r2SCAN+rVV10 with HSE06 band edges gives Sc₃InN(100) (Pm3̄m) on Sr₄As₂O(001) (I4/mmm) (remark: this method failed a lab check: a barrier's change between two metals on one substrate) a φ_Bn of -0.0357 eV and a φ_Bp of 1.78 eV. r2SCAN meta-GGA predicts that MgZn3Se4 in I-42m (at 300 K) has a frequency at which the normalised accumulated lattice thermal conductivity reaches 50% of 40 cm^-1 and a frequency at which the normalised accumulated lattice thermal conductivity reaches 90% of 89 cm^-1. r2SCAN meta-GGA predicts that Li₂SO₄·H₂O in P2₁, no. 4 (remark: without LO-TO splitting) has a highest-frequency Γ mode without LO–TO splitting of 3646 cm^-1. HSE06 with spin–orbit coupling predicts that the InP/AlPSb (Sb content 56.25%) heterojunction (substrate: InP(001)) has a valence-band offset (InP minus AlP₀.₄₃₇₅Sb₀.₅₆₂₅) of -0.401 eV, a calculated band gap of InP of 1.384 eV and a calculated band gap of AlP₀.₄₃₇₅Sb₀.₅₆₂₅ of 1.367 eV. r2SCAN meta-GGA predicts that SmCuPb in P63mc has an electric field gradient V_zz at Cu of 0.38 ×10²¹ V/m², a η_Q(Cu) of 0.00, an abs(C_Q) for Cu of 2.01 MHz, a highest zero-field quadrupole resonance frequency of the Cu nuclei of 1.01 MHz, an electric field gradient V_zz at Pb of 16.7 ×10²¹ V/m² and a η_Q(Pb) of 0.00. r2SCAN+U gives Rb₃Cu₂CoF₉ in Cm, no. 8 a CBM effective mass of 3.00 m₀. r2SCAN+U gives Ra₂CaNpO₆ in C2/m, no. 12 an electric field gradient V_zz at Ra of -4.30 ×10²¹ V/m², a η_Q(Ra) of 0.67, an electric field gradient V_zz at Ca of 0.194 ×10²¹ V/m², a η_Q(Ca) of 0.88, an abs(C_Q) for Ca of 0.191 MHz and a highest zero-field quadrupole resonance frequency of the Ca nuclei of 0.038 MHz. r2SCAN meta-GGA gives ZnZrO3 in R-3c an elastic stiffness constant C11 of 351 GPa, an elastic stiffness constant C12 of 184 GPa, an elastic stiffness constant C13 of 131 GPa, an elastic stiffness constant C33 of 227 GPa, an elastic stiffness constant C44 of 84.4 GPa and an elastic stiffness constant C14 of -9.9 GPa. r2SCAN shifted to the HSE06 gap predicts that BaCu2(AsO4)2 in P21/c has a refractive index at 589 nm for light polarized along b of 1.81, a n(589 nm) nearly ⊥ bc of 1.82 and a n at 589 nm along the indicatrix axis 7° from the crystallographic c axis of 1.85. r2SCAN meta-GGA predicts that BaRhCoSn₂ in P4/nmm, no. 129 has a formation enthalpy of -0.33 eV atom⁻¹. r2SCAN meta-GGA predicts that a neutral Fe vacancy in TiW2MnFe5Al3 in I-4m2 (remark: unsure) has a vacancy-induced change in total magnetic moment of 0.00 Bohr magnetons. r2SCAN+U gives Mn₂Cr₅SbO₁₂ in P1̄, no. 2 an atomic volume of 10.5 Å3/atom. r2SCAN meta-GGA gives RuP₃ in P1̄, no. 2 a ratio of bulk to shear moduli (K/G) of 1.32, a longitudinal sound velocity of 8.05 km/s, a sound velocity v_T (shear mode) of 4.94 km/s, an average sound velocity of 5.45 km/s, a Debye temperature (Θ_D) of 654 K and a κ_ph,min of 1.6 W m⁻¹ K⁻¹. HSEsol gives CaCu5-type SrPt₅ (+2.4% biaxial strain in the (10-10) plane) a wavenumber of the lowest-lying optical phonon at the Brillouin zone centre (negative if imaginary) of 56.06 cm^-1. r2SCAN meta-GGA predicts that Cr₅B₄ in P4̄m2, no. 115 (no spin) has a calculated band gap E_g of 0.00 eV. r2SCAN meta-GGA gives IrRh in R3̄m, no. 166 (remark: without LO-TO splitting) a highest-frequency Γ mode without LO–TO splitting of 221 cm^-1.